Calculated properties

## CsKCdS2 (P3m1)
r2SCAN meta-GGA results
unit cell volume: 163.4 Å³
number of atoms in the cell: 5

## tetragonal Sr2Ca2Sb2O (#139)
r2SCAN meta-GGA results
unit-cell volume: 388.5 Å³
number of atoms in the cell: 14
volume per atom: 27.75 Å³

## Zn3SSe2 (P3m1)
MACE-MPA-0 (machine-learned potential) results
unit cell volume: 271.3 Å³
number of formula units Z: 2

## tetragonal plumbous fluoride (PbF2) (#136)
r2SCAN meta-GGA results
volume of the conventional unit cell (6 atoms): 122.5 Å³

## SnZnS2 (R-3m)
DFT (PBEsol) results
unit cell volume (hexagonal axes, Z = 3): 235.0 Å³

## tetragonal BaAu2O4 (#88)
r2SCAN meta-GGA results
unit-cell volume (Z = 4): 430.1 Å³

## trigonal Ta3Nb3C2P4 (#164)
DFT (PBEsol) results
cell volume (12 atoms): 170.4 Å³

## monoclinic Ba24Cr7TeO48 (#8)
r2SCAN meta-GGA results
cell volume V (Z = 2): 3259 Å³

## triclinic Fe2(S2)(SO4)2·22H2O (#2)
r2SCAN+rVV10 results
unit-cell volume (Z = 1): 724.0 Å³
volume per atom: 9.050 Å³

## orthorhombic Nb3Te2 (#69)
rev-vdW-DF2 results
cell volume: 446.9 Å³
number of formula units Z: 4
volume per atom: 22.35 Å³

## hexagonal Ba3PdS5 (#193)
r2SCAN+rVV10 results
volume of the conventional unit cell (Z = 2): 440.8 Å³

## tetragonal GaSn9 (#82)
r2SCAN meta-GGA results
unit-cell volume: 681.4 Å³
number of formula units Z: 2

## Sn2Ge5S7 (R-3m)
DFT (PBEsol) results
unit cell volume (hexagonal axes, 42 atoms): 851.0 Å³

## WMo5N3 (P3m1)
DFT (PBEsol) results
cell volume V: 106.0 Å³
number of atoms in the cell: 9
volume per atom: 11.77 Å³

## Hg2SeS (P1)
r2SCAN+D3(BJ) results
cell volume V: 304.0 Å³
number of formula units Z: 3

## orthorhombic Rh3AgCu2Al2 (#47)
MACE-MPA-0 (machine-learned potential) results
unit-cell volume: 110.4 Å³
number of formula units Z: 1
volume per atom: 13.79 Å³